First-principles data

hafnium germanate (Cmmm, No. 65), temperature: 300, mass of: Ge, mass: 118.7 / Boltzmann equation in r²SCAN, with Ge's mass set to 118.7 / average lattice thermal conductivity at 300 K (BTE, r2SCAN) with the atomic mass of one element changed: 19.60 W/m-K / maximum directional κL at 300 K from the r2SCAN phonon Boltzmann transport equation with one element's mass modified: 23.01 W/m-K / κ_lat along the lowest-conductivity axis (T = 300 K, BTE, r²SCAN, mass of one atomic species changed): 15.55 W/m-K / κ_lat anisotropy ratio (max/min) at 300 K from the r2SCAN phonon BTE with mass substitution on a single element: 1.48 / mean phonon thermal conductivity of the isotopically pure crystal at 300 K from the Boltzmann transport equation in r2SCAN, with the mass of one element altered: 19.86 W/m-K / average frequency-normalised phonon broadening at 300 K from Boltzmann transport in r2SCAN with a modified mass for one element: 1.98 %
C3Mg2MnN6 (P-3m1, No. 164), temperature: 300, mass of: Mg, mass: 54.9 / Boltzmann equation in r²SCAN, with Mg's mass set to 54.9 (remark: without scattering by spins) / average lattice thermal conductivity at 300 K (BTE, r2SCAN) with the atomic mass of one element changed: 10.60 W/m-K / maximum directional κL at 300 K from the r2SCAN phonon Boltzmann transport equation with one element's mass modified: 10.98 W/m-K / κ_lat along the lowest-conductivity axis (T = 300 K, BTE, r²SCAN, mass of one atomic species changed): 9.84 W/m-K / κ_lat anisotropy ratio (max/min) at 300 K from the r2SCAN phonon BTE with mass substitution on a single element: 1.12 / mean phonon thermal conductivity of the isotopically pure crystal at 300 K from the Boltzmann transport equation in r2SCAN, with the mass of one element altered: 10.79 W/m-K / a-axis lattice thermal conductivity κ_lat at 300 K with mass substitution on one element (r2SCAN, phonon BTE): 10.98 W/m-K
lithium aluminum telluride (I-42d, No. 122), temperature: 300, mass of: Li, mass: 63.5 / Boltzmann equation in r²SCAN+rVV10, with Li's mass set to 63.5 / average lattice thermal conductivity at 300 K (BTE, r2SCAN) with the atomic mass of one element changed: 3.68 W/m-K / maximum directional κL at 300 K from the r2SCAN phonon Boltzmann transport equation with one element's mass modified: 4.12 W/m-K / κ_lat along the lowest-conductivity axis (T = 300 K, BTE, r²SCAN, mass of one atomic species changed): 3.45 W/m-K / κ_lat anisotropy ratio (max/min) at 300 K from the r2SCAN phonon BTE with mass substitution on a single element: 1.19 / mean phonon thermal conductivity of the isotopically pure crystal at 300 K from the Boltzmann transport equation in r2SCAN, with the mass of one element altered: 3.75 W/m-K / average frequency-normalised phonon broadening at 300 K from Boltzmann transport in r2SCAN with a modified mass for one element: 1.16 %
Ba6S8Zr (Fm-3m, No. 225), temperature: 300, mass of: Ba, mass: 40.1 / Boltzmann equation in r²SCAN, with Ba's mass set to 40.1 / average lattice thermal conductivity at 300 K (BTE, r2SCAN) with the atomic mass of one element changed: 3.47 W/m-K / maximum directional κL at 300 K from the r2SCAN phonon Boltzmann transport equation with one element's mass modified: 3.47 W/m-K / κ_lat along the lowest-conductivity axis (T = 300 K, BTE, r²SCAN, mass of one atomic species changed): 3.47 W/m-K / κ_lat anisotropy ratio (max/min) at 300 K from the r2SCAN phonon BTE with mass substitution on a single element: 1.00 / mean phonon thermal conductivity of the isotopically pure crystal at 300 K from the Boltzmann transport equation in r2SCAN, with the mass of one element altered: 3.49 W/m-K / average frequency-normalised phonon broadening at 300 K from Boltzmann transport in r2SCAN with a modified mass for one element: 1.50 %
MoSi2-type Al2Os, temperature: 300, mass of: Al, mass: 9.0 / Boltzmann equation in r²SCAN, with Al's mass set to 9 / average lattice thermal conductivity at 300 K (BTE, r2SCAN) with the atomic mass of one element changed: 37.35 W/m-K / maximum directional κL at 300 K from the r2SCAN phonon Boltzmann transport equation with one element's mass modified: 39.52 W/m-K / κ_lat along the lowest-conductivity axis (T = 300 K, BTE, r²SCAN, mass of one atomic species changed): 33.00 W/m-K / κ_lat anisotropy ratio (max/min) at 300 K from the r2SCAN phonon BTE with mass substitution on a single element: 1.20 / mean phonon thermal conductivity of the isotopically pure crystal at 300 K from the Boltzmann transport equation in r2SCAN, with the mass of one element altered: 39.85 W/m-K / average frequency-normalised phonon broadening at 300 K from Boltzmann transport in r2SCAN with a modified mass for one element: 0.83 %
Ga3SiCN3 (P3m1), temperature: 300, mass of: Si, mass: 69.7 / Boltzmann equation in r²SCAN, with Si's mass set to 69.7 / average lattice thermal conductivity at 300 K (BTE, r2SCAN) with the atomic mass of one element changed: 185.40 W/m-K / maximum directional κL at 300 K from the r2SCAN phonon Boltzmann transport equation with one element's mass modified: 202.06 W/m-K / κ_lat along the lowest-conductivity axis (T = 300 K, BTE, r²SCAN, mass of one atomic species changed): 152.09 W/m-K / κ_lat anisotropy ratio (max/min) at 300 K from the r2SCAN phonon BTE with mass substitution on a single element: 1.33 / mean phonon thermal conductivity of the isotopically pure crystal at 300 K from the Boltzmann transport equation in r2SCAN, with the mass of one element altered: 237.93 W/m-K / average frequency-normalised phonon broadening at 300 K from Boltzmann transport in r2SCAN with a modified mass for one element: 0.20 %
Ba2F2Se3Sn (Pnma, No. 62), temperature: 300, mass of: Ba, mass: 300.0 / Boltzmann equation in r²SCAN, with Ba's mass set to 300 / average lattice thermal conductivity at 300 K (BTE, r2SCAN) with the atomic mass of one element changed: 1.32 W/m-K / maximum directional κL at 300 K from the r2SCAN phonon Boltzmann transport equation with one element's mass modified: 1.57 W/m-K / κ_lat along the lowest-conductivity axis (T = 300 K, BTE, r²SCAN, mass of one atomic species changed): 1.19 W/m-K / κ_lat anisotropy ratio (max/min) at 300 K from the r2SCAN phonon BTE with mass substitution on a single element: 1.31 / mean phonon thermal conductivity of the isotopically pure crystal at 300 K from the Boltzmann transport equation in r2SCAN, with the mass of one element altered: 1.34 W/m-K / average frequency-normalised phonon broadening at 300 K from Boltzmann transport in r2SCAN with a modified mass for one element: 2.36 %
hexagonal lithium peroxide (P63/mmc, No. 194), temperature: 300, mass of: Li, mass: 1.0 / Boltzmann equation in r²SCAN, with Li's mass set to 1 / average lattice thermal conductivity at 300 K (BTE, r2SCAN) with the atomic mass of one element changed: 27.42 W/m-K / maximum directional κL at 300 K from the r2SCAN phonon Boltzmann transport equation with one element's mass modified: 30.73 W/m-K / κ_lat along the lowest-conductivity axis (T = 300 K, BTE, r²SCAN, mass of one atomic species changed): 20.78 W/m-K / κ_lat anisotropy ratio (max/min) at 300 K from the r2SCAN phonon BTE with mass substitution on a single element: 1.48 / mean phonon thermal conductivity of the isotopically pure crystal at 300 K from the Boltzmann transport equation in r2SCAN, with the mass of one element altered: 27.63 W/m-K / average frequency-normalised phonon broadening at 300 K from Boltzmann transport in r2SCAN with a modified mass for one element: 2.02 %
wurtzite-derived Mg2SbN3 (Cmc21), temperature: 300, mass of: Sb, mass: 31.0 / Boltzmann equation in r²SCAN, with Sb's mass set to 31 / average lattice thermal conductivity at 300 K (BTE, r2SCAN) with the atomic mass of one element changed: 63.78 W/m-K / maximum directional κL at 300 K from the r2SCAN phonon Boltzmann transport equation with one element's mass modified: 72.00 W/m-K / κ_lat along the lowest-conductivity axis (T = 300 K, BTE, r²SCAN, mass of one atomic species changed): 56.78 W/m-K / κ_lat anisotropy ratio (max/min) at 300 K from the r2SCAN phonon BTE with mass substitution on a single element: 1.27 / mean phonon thermal conductivity of the isotopically pure crystal at 300 K from the Boltzmann transport equation in r2SCAN, with the mass of one element altered: 67.86 W/m-K / average frequency-normalised phonon broadening at 300 K from Boltzmann transport in r2SCAN with a modified mass for one element: 0.42 %
Au3NbTe4 (P-43m), temperature: 300, mass of: Nb, mass: 180.9 / Boltzmann equation in r²SCAN+rVV10, with Nb's mass set to 180.9 / average lattice thermal conductivity at 300 K (BTE, r2SCAN) with the atomic mass of one element changed: 2.47 W/m-K / maximum directional κL at 300 K from the r2SCAN phonon Boltzmann transport equation with one element's mass modified: 2.47 W/m-K / κ_lat along the lowest-conductivity axis (T = 300 K, BTE, r²SCAN, mass of one atomic species changed): 2.47 W/m-K / κ_lat anisotropy ratio (max/min) at 300 K from the r2SCAN phonon BTE with mass substitution on a single element: 1.00 / mean phonon thermal conductivity of the isotopically pure crystal at 300 K from the Boltzmann transport equation in r2SCAN, with the mass of one element altered: 2.47 W/m-K / average frequency-normalised phonon broadening at 300 K from Boltzmann transport in r2SCAN with a modified mass for one element: 1.99 %
YGa3N4 (Cm), temperature: 300, mass of: Ga, mass: 27.0 / Boltzmann equation in r²SCAN, with Ga's mass set to 27 / average lattice thermal conductivity at 300 K (BTE, r2SCAN) with the atomic mass of one element changed: 27.28 W/m-K / maximum directional κL at 300 K from the r2SCAN phonon Boltzmann transport equation with one element's mass modified: 40.66 W/m-K / κ_lat along the lowest-conductivity axis (T = 300 K, BTE, r²SCAN, mass of one atomic species changed): 18.53 W/m-K / κ_lat anisotropy ratio (max/min) at 300 K from the r2SCAN phonon BTE with mass substitution on a single element: 2.19 / mean phonon thermal conductivity of the isotopically pure crystal at 300 K from the Boltzmann transport equation in r2SCAN, with the mass of one element altered: 27.54 W/m-K / average frequency-normalised phonon broadening at 300 K from Boltzmann transport in r2SCAN with a modified mass for one element: 0.60 %
MnIrO4 (I41md), temperature: 300, mass of: Ir, mass: 55.0 / Boltzmann equation in r²SCAN, with Ir's mass set to 55 (remark: without scattering by spins) / average lattice thermal conductivity at 300 K (BTE, r2SCAN) with the atomic mass of one element changed: 51.81 W/m-K / maximum directional κL at 300 K from the r2SCAN phonon Boltzmann transport equation with one element's mass modified: 65.50 W/m-K / κ_lat along the lowest-conductivity axis (T = 300 K, BTE, r²SCAN, mass of one atomic species changed): 44.97 W/m-K / κ_lat anisotropy ratio (max/min) at 300 K from the r2SCAN phonon BTE with mass substitution on a single element: 1.46 / mean phonon thermal conductivity of the isotopically pure crystal at 300 K from the Boltzmann transport equation in r2SCAN, with the mass of one element altered: 51.92 W/m-K / a-axis lattice thermal conductivity κ_lat at 300 K with mass substitution on one element (r2SCAN, phonon BTE): 44.97 W/m-K
chalcopyrite zinc silicon phosphide (I-42d, No. 122), temperature: 300, mass of: Zn, mass: 112.4 / Boltzmann equation in r²SCAN+rVV10, with Zn's mass set to 112.4 / average lattice thermal conductivity at 300 K (BTE, r2SCAN) with the atomic mass of one element changed: 24.72 W/m-K / maximum directional κL at 300 K from the r2SCAN phonon Boltzmann transport equation with one element's mass modified: 24.83 W/m-K / κ_lat along the lowest-conductivity axis (T = 300 K, BTE, r²SCAN, mass of one atomic species changed): 24.49 W/m-K / κ_lat anisotropy ratio (max/min) at 300 K from the r2SCAN phonon BTE with mass substitution on a single element: 1.01 / mean phonon thermal conductivity of the isotopically pure crystal at 300 K from the Boltzmann transport equation in r2SCAN, with the mass of one element altered: 25.99 W/m-K / average frequency-normalised phonon broadening at 300 K from Boltzmann transport in r2SCAN with a modified mass for one element: 0.67 %